Li2V3O7 (P1) / DFT-r2SCAN / total magnetic moment: 0.00 μB/formula unit